At the DFT-HSE06 level, the RhCo2Ni(110) surface (P4mm, no. 99) (film thickness 3.6 Å) shows a density of states within about 0.2 eV of the Fermi energy of 0.252 states/eV per atom, a spin polarization P close to the Fermi level of -38.28 % and a largest on-site spin moment of 2.240 Bohr magnetons.

According to TM, the Pt2NiZn(100) surface (I4/mmm, no. 139) (film thickness 5.8 Å) has a density of states within about 0.2 eV of the Fermi energy of 0.936 states/eV per atom, a spin polarization P close to the Fermi level of -39.17 % and a largest on-site spin moment of 0.812 Bohr magnetons.

According to DFT-PBEsol, the TiNb2(001) surface (Cmcm, no. 63) (film thickness 9.5 Å) has a density of states within about 0.2 eV of the Fermi energy of 1.450 states/eV per atom.

According to rev-vdW-DF2, Au2GaPb2 (Cmc21, no. 36) has a density of states within about 0.2 eV of the Fermi energy of 0.309 states/eV per atom.